DFT results

Q: What does r²SCAN+rVV10 with HSE06 band edges give for substitutional Sr on the Ag site in BaAgScSe₃ (P2₁/m, no. 11) (defect formation energy minimized over growth conditions)?
A: The defect formation enthalpy with the Fermi energy at midgap is 2.81 eV.

Task: estimate the r²SCAN+rVV10 with HSE06 band edges result for Zr on Hf's site in HfS2 (P63/mmc) (in the growth that favours it most).
Answer: defect formation enthalpy with the Fermi energy at midgap 0.27 eV

Task: estimate the r²SCAN with HSE06 band edges result for substitutional B on the Sn site in Sr₂Sn (Pnma, no. 62) (defect formation energy minimized over growth conditions).
Answer: defect formation enthalpy with the Fermi energy at midgap 2.39 eV

Q: What does r²SCAN with HSE06 band edges give for N on In's site in In2(CN2)3 (R-3c) (in equilibrium with the phases into which the crystal would decompose)?
A: The defect formation enthalpy with the Fermi energy at midgap is 7.14 eV.

Q: What does r²SCAN+rVV10 with HSE06 band edges give for H at an interstitial site in ZrS₂ (R3̄m, no. 166) (defect formation energy minimized over growth conditions)?
A: The defect formation enthalpy with the Fermi energy at midgap is 0.63 eV.

Q: What does r²SCAN+rVV10 with HSE06 band edges give for P on S's site in Bi2AsS2 (C2/m) (site 4i at 0.47 0 0.76, in the growth that favours it most)?
A: The defect formation enthalpy with the Fermi energy at midgap is 0.58 eV.

Task: estimate the r²SCAN with HSE06 band edges result for Ti on Ta's site in GeTa2O6 (Cc) (site 4a at 0.16 0.25 0.37, in the growth that favours it most).
Answer: defect formation enthalpy with the Fermi energy at midgap 0.43 eV

Q: What does r²SCAN with HSE06 band edges give for substitutional N on the O site in Ba₂CaWO₆ (I4/m, no. 87) (4e site, x = 0, y = 0, z = 0.27, in the growth limit that most favours the defect)?
A: The defect formation enthalpy with the Fermi energy at midgap is 1.71 eV.

Task: estimate the r²SCAN+rVV10 with HSE06 band edges result for substitutional F on the O site in Rb₂K₂OI₂ (I4/mmm, no. 139) (defect formation energy minimized over growth conditions) (remark: further charges may be stable).
Answer: defect formation enthalpy with the Fermi energy at midgap -0.38 eV

Q: What does r²SCAN with HSE06 band edges give for a missing O atom in MgGe₂O₅ (P1̄, no. 2) (Wyckoff 2i, x = 0.12, y = 0.95, z = 0.25, growth conditions giving the defect its lowest formation energy) (remark: further charges may be stable)?
A: The defect formation enthalpy with the Fermi energy at midgap is 0.90 eV.

Task: estimate the r²SCAN+rVV10 with HSE06 band edges result for O vacancy in Ba3Sb2O (Pbam) (in the growth that favours it most) (remark: further charges may be stable).
Answer: defect formation enthalpy with the Fermi energy at midgap 0.71 eV

Task: estimate the r²SCAN with HSE06 band edges result for Ta on Hf's site in K2HfH6 (P-62m) (in equilibrium with the phases into which the crystal would decompose).
Answer: defect formation enthalpy with the Fermi energy at midgap 0.08 eV

Task: estimate the r²SCAN with HSE06 band edges result for substitutional Cr on the Cu site in Cu₂GaBS₄ (I4̄, no. 82) (2a site (0, 0, 0), most favorable growth conditions for the defect).
Answer: defect formation enthalpy with the Fermi energy at midgap 2.25 eV

Task: estimate the r²SCAN with HSE06 band edges result for substitutional O on the As site in MgSiAsP (I2₁2₁2₁, no. 24) (defect formation energy minimized over growth conditions).
Answer: defect formation enthalpy with the Fermi energy at midgap 2.23 eV

Task: estimate the r²SCAN with HSE06 band edges result for substitutional Co on the Zn site in CuZn₃InS₅ (P1, no. 1) (1a site (0.0, 0.2, 0.4), most favorable growth conditions for the defect) (remark: further charges may be stable).
Answer: defect formation enthalpy with the Fermi energy at midgap 0.02 eV

Q: What does r²SCAN with HSE06 band edges give for substitutional F on the O site in Ba₂Si₃O₈ (P2₁, no. 4) (2a site (0.15, 0.36, 0.35), most favorable growth conditions for the defect)?
A: The defect formation enthalpy with the Fermi energy at midgap is 1.62 eV.

Q: What does r²SCAN with HSE06 band edges give for Ta on the Lu site in M-type LuTaO₄ (defect formation energy minimized over growth conditions)?
A: The defect formation enthalpy with the Fermi energy at midgap is -1.22 eV.

Task: estimate the r²SCAN+rVV10 with HSE06 band edges result for interstitial Cd in ordered Cd₀.₅Zn₀.₅Se (P3m1, no. 156) (defect formation energy minimized over growth conditions) (remark: further charges may be stable).
Answer: defect formation enthalpy with the Fermi energy at midgap 1.12 eV

Task: estimate the r²SCAN with HSE06 band edges result for Ge on the Zn site in Zn₂Ge₂AsP₃ (C2, no. 5) (defect formation energy minimized over growth conditions).
Answer: defect formation enthalpy with the Fermi energy at midgap 1.56 eV

Task: estimate the r²SCAN+rVV10 with HSE06 band edges result for substitutional N on the Se site in KCu₂NbSe₄ (Ama2, no. 40) (4b site (0.25, 0.5, 0.5), under growth conditions most favorable to the defect).
Answer: defect formation enthalpy with the Fermi energy at midgap 2.01 eV

Task: estimate the r²SCAN+rVV10 with HSE06 band edges result for a missing P atom in Zn₂P₂S₆ (C2/m, no. 12) (defect formation energy minimized over growth conditions).
Answer: defect formation enthalpy with the Fermi energy at midgap 2.37 eV

Q: What does r²SCAN with HSE06 band edges give for interstitial Dy in RbDyO₂ (R3̄m, no. 166) (defect formation energy minimized over growth conditions) (remark: further charges may be stable)?
A: The defect formation enthalpy with the Fermi energy at midgap is 4.63 eV.

Q: What does r²SCAN with HSE06 band edges give for O at an interstitial site in AlN (defect formation energy minimized over growth conditions)?
A: The defect formation enthalpy with the Fermi energy at midgap is 5.35 eV.

Q: What does r²SCAN+rVV10 with HSE06 band edges give for substitutional La on the Sr site in Sr₂CaP₂ (Ibam, no. 72) (defect formation energy minimized over growth conditions) (remark: further charges may be stable)?
A: The defect formation enthalpy with the Fermi energy at midgap is 0.54 eV.

Q: What does r²SCAN with HSE06 band edges give for N on the Al site in ordered In₀.₂₅Al₀.₇₅N (Cm, no. 8) (Wyckoff position 2a at (0.5, 0, 0.5), chemical potentials set by the host's decomposition phases) (remark: further charges may be stable)?
A: The defect formation enthalpy with the Fermi energy at midgap is 6.38 eV.

Task: estimate the r²SCAN with HSE06 band edges result for interstitial Li in LiTiF₅ (C2/c, no. 15) (defect formation energy minimized over growth conditions) (remark: further charges may be stable; Its formation energy is below zero at every Fermi level, so either the crystal takes up this defect in bulk, or a competing phase that would limit it isn't listed).
Answer: defect formation enthalpy with the Fermi energy at midgap -1.44 eV

Q: What does r²SCAN with HSE06 band edges give for substitutional Cl on the O site in MgSn₂O₅ (Cmcm, no. 63) (at (0, 0.05, 0.12), Wyckoff 8f, defect E_form minimized over allowed chemical potentials) (remark: further charges may be stable)?
A: The defect formation enthalpy with the Fermi energy at midgap is 0.40 eV.

Q: What does r²SCAN with HSE06 band edges give for a missing Zn atom in ZnSnAsP (I2₁2₁2₁, no. 24) (defect formation energy minimized over growth conditions) (remark: further charges may be stable)?
A: The defect formation enthalpy with the Fermi energy at midgap is 1.66 eV.

Task: estimate the r²SCAN+rVV10 with HSE06 band edges result for Al on Mg's site in Mg2CdTe3 (Cc) (site 4a at 0 0.08 0, in the growth that favours it most).
Answer: defect formation enthalpy with the Fermi energy at midgap 0.07 eV

Q: What does r²SCAN with HSE06 band edges give for a missing Ba atom in stillwellite-type BaBPO₅ (defect formation energy minimized over growth conditions)?
A: The defect formation enthalpy with the Fermi energy at midgap is -0.62 eV.

Task: estimate the r²SCAN+rVV10 with HSE06 band edges result for S on the Sn site in α-SnS (defect formation energy minimized over growth conditions) (remark: further charges may be stable).
Answer: defect formation enthalpy with the Fermi energy at midgap 2.05 eV

Task: estimate the r²SCAN+rVV10 with HSE06 band edges result for substitutional Se on the S site in rhombohedral BS (defect formation energy minimized over growth conditions).
Answer: defect formation enthalpy with the Fermi energy at midgap 0.08 eV